First-principles data

Formula	Symmetry	Case	Theory	Result	measured
rhombohedral Ba6SrTh(BO3)6	R-3	temperature: 300	r2SCAN	c-axis lattice thermal conductivity at 300 K from the Boltzmann transport equation with r2SCAN 0.93 W/(m·K)	-
monoclinic Be3TeSe2	Cc	temperature: 300	r2SCAN+rVV10	c-axis lattice thermal conductivity at 300 K from the Boltzmann transport equation with r2SCAN 44.27 W/(m·K)	-
chalcopyrite AgGaTe2	-	temperature: 300	r2SCAN	c-axis lattice thermal conductivity at 300 K from the Boltzmann transport equation with r2SCAN 1.73 W/(m·K)	thermal conductivity = 1 W/(m K) (chalcopyrite, 300 K)
zinc-blende ZnTe	-	temperature: 300, grain: 20	r2SCAN	c-axis lattice thermal conductivity at 300 K from the Boltzmann transport equation with r2SCAN 19.11 W/(m·K)	thermal conductivity = 0.18 W/(cm K) (cubic, 300 K)
tetragonal PdPtS2	P4_2/m	temperature: 300	r2SCAN	c-axis lattice thermal conductivity at 300 K from the Boltzmann transport equation with r2SCAN 24.42 W/(m·K); κ_L(isotopically pure)/κ_L(natural) − 1 (r2SCAN, 300 K) 9.0 %	-
Ag2CuTaTe4	P-42m	temperature: 300	r2SCAN	c-axis lattice thermal conductivity at 300 K from the Boltzmann transport equation with r2SCAN 3.18 W/(m·K)	-
tetragonal GaGe6As	I-42m	temperature: 300	r2SCAN	c-axis lattice thermal conductivity at 300 K from the Boltzmann transport equation with r2SCAN 33.33 W/(m·K); κ_L(isotopically pure)/κ_L(natural) − 1 (r2SCAN, 300 K) 8.0 %	-
tetragonal Li2Ti2CoIrSi2	I-42d	temperature: 300	r2SCAN	c-axis lattice thermal conductivity at 300 K from the Boltzmann transport equation with r2SCAN 11.59 W/(m·K)	-
rock-salt CaSe	Fm-3m	temperature: 300	r2SCAN	c-axis lattice thermal conductivity at 300 K from the Boltzmann transport equation with r2SCAN 16.30 W/(m·K)	-
tetragonal MgBe3Te4	I-42m	temperature: 300	r2SCAN	c-axis lattice thermal conductivity at 300 K from the Boltzmann transport equation with r2SCAN 17.97 W/(m·K)	-